First-principles data

Task: estimate the r²SCAN+rVV10 result for C16H8F4I2N2O2 (space group P-1).
Answer: electron DOS effective mass 2.7 m0, electron effective density of states (Nc) at 300 K 1.1e+20 per cm³, ΔE to next CB 1.22 eV, effective mass (holes) 2.5 m0, m_h* (DOS) 2.8 m0 and effective density of states in the valence band at 300 K 1.2e+20 per cm³

Q: What does r²SCAN give for AgBi3O6 (space group P21/c)?
A: The electron DOS effective mass is 1.9 m0, the electron effective density of states (Nc) at 300 K is 6.3e+19 per cm³, the ΔE to next CB is 0.27 eV, the effective mass (holes) is 4.6 m0, the m_h* (DOS) is 8.9 m0 and the effective density of states in the valence band at 300 K is 6.7e+20 per cm³.

Task: estimate the r²SCAN+rVV10 result for ZnInF5·7H2O (space group P-1).
Answer: electron DOS effective mass 0.57 m0, electron effective density of states (Nc) at 300 K 1.1e+19 per cm³, ΔE to next CB 1.38 eV, effective mass (holes) 26 m0, m_h* (DOS) 12 m0 and effective density of states in the valence band at 300 K 1e+21 per cm³

Q: What does r²SCAN give for marcasite FeS2?
A: The electron DOS effective mass is 4.1 m0, the electron effective density of states (Nc) at 300 K is 2.1e+20 per cm³, the ΔE to next CB is 0.00 eV, the effective mass (holes) is 1.1 m0, the m_h* (DOS) is 2.0 m0 and the effective density of states in the valence band at 300 K is 6.9e+19 per cm³.

Q: What does r²SCAN give for ScOF (space group Fddd)?
A: The electron DOS effective mass is 3.2 m0, the electron effective density of states (Nc) at 300 K is 1.5e+20 per cm³, the ΔE to next CB is 0.00 eV, the effective mass (holes) is 2.2 m0, the m_h* (DOS) is 8.6 m0 and the effective density of states in the valence band at 300 K is 6.3e+20 per cm³.

Q: What does r²SCAN+rVV10 give for Rb2ZrI4Br2 (space group I4/mmm)?
A: The electron DOS effective mass is 3.3 m0, the electron effective density of states (Nc) at 300 K is 1.5e+20 per cm³, the ΔE to next CB is 0.16 eV, the effective mass (holes) is 0.92 m0, the m_h* (DOS) is 1.7 m0 and the effective density of states in the valence band at 300 K is 5.4e+19 per cm³.

Task: estimate the r²SCAN+rVV10 result for C7H10N2O2 (space group P-1).
Answer: electron DOS effective mass 14 m0, electron effective density of states (Nc) at 300 K 1.3e+21 per cm³, ΔE to next CB 0.02 eV, effective mass (holes) 6.0 m0, m_h* (DOS) 6.1 m0 and effective density of states in the valence band at 300 K 3.8e+20 per cm³

Q: What does r²SCAN give for RbLiPbO3 (space group P21/m)?
A: The electron DOS effective mass is 0.47 m0, the electron effective density of states (Nc) at 300 K is 8.1e+18 per cm³, the ΔE to next CB is 1.52 eV, the effective mass (holes) is 5.4 m0, the m_h* (DOS) is 7.8 m0 and the effective density of states in the valence band at 300 K is 5.4e+20 per cm³.

Task: estimate the r²SCAN result for Cd2ZnO3 (space group Imm2).
Answer: electron DOS effective mass 0.071 m0, electron effective density of states (Nc) at 300 K 4.8e+17 per cm³, effective mass (holes) 1.7 m0, m_h* (DOS) 2.8 m0, effective density of states in the valence band at 300 K 1.2e+20 per cm³ and E(VB) − E(VB−1) 0.00 eV

Task: estimate the r²SCAN+U result for HgIn2UI6 (space group P1).
Answer: electron DOS effective mass 13 m0, electron effective density of states (Nc) at 300 K 1.2e+21 per cm³, energy of the next same-spin conduction band above the lowest conduction band 0.25 eV, effective mass (holes) 1.6 m0, m_h* (DOS) 2.6 m0 and effective density of states in the valence band at 300 K 1e+20 per cm³

Q: What does r²SCAN+rVV10 give for Ba3Sr2Cl10 (space group R-3m)?
A: The electron DOS effective mass is 2.3 m0, the electron effective density of states (Nc) at 300 K is 8.9e+19 per cm³, the ΔE to next CB is 0.15 eV, the effective mass (holes) is 4.0 m0, the m_h* (DOS) is 6.2 m0 and the effective density of states in the valence band at 300 K is 3.9e+20 per cm³.

Task: estimate the r²SCAN result for Ag2ScInO4 (space group P-3m1).
Answer: electron DOS effective mass 0.41 m0, electron effective density of states (Nc) at 300 K 6.5e+18 per cm³, ΔE to next CB 2.09 eV, effective mass (holes) 1.2 m0, m_h* (DOS) 5.6 m0 and effective density of states in the valence band at 300 K 3.3e+20 per cm³

Q: What does r²SCAN+U give for ushkovite (MgFe2(PO4)2(OH)2·8H2O)?
A: The electron DOS effective mass is 21 m0, the electron effective density of states (Nc) at 300 K is 2.5e+21 per cm³, the energy of the next same-spin conduction band above the lowest conduction band is 0.04 eV, the effective mass (holes) is 3.0 m0, the m_h* (DOS) is 5.9 m0 and the effective density of states in the valence band at 300 K is 3.6e+20 per cm³.

Q: What does r²SCAN give for Rb4NaPu3O12 (space group Im-3m)?
A: The electron DOS effective mass is 1.5 m0, the electron effective density of states (Nc) at 300 K is 4.8e+19 per cm³, the energy of the next same-spin conduction band above the lowest conduction band is 0.44 eV, the energy offset to the CBM of the other spin channel is 0.34 eV, the effective mass (holes) is 5.7 m0 and the m_h* (DOS) is 3.5 m0.

Q: What does r²SCAN+rVV10 give for SbPO2F6 (space group P-1)?
A: The electron DOS effective mass is 0.96 m0, the electron effective density of states (Nc) at 300 K is 2.3e+19 per cm³, the ΔE to next CB is 0.68 eV, the effective mass (holes) is 35 m0, the m_h* (DOS) is 18 m0 and the effective density of states in the valence band at 300 K is 1.9e+21 per cm³.

Q: What does r²SCAN give for SrCa5O6 (space group C2/m)?
A: The electron DOS effective mass is 1.1 m0, the electron effective density of states (Nc) at 300 K is 3.1e+19 per cm³, the ΔE to next CB is 0.97 eV, the effective mass (holes) is 1.4 m0, the m_h* (DOS) is 3.4 m0 and the effective density of states in the valence band at 300 K is 1.6e+20 per cm³.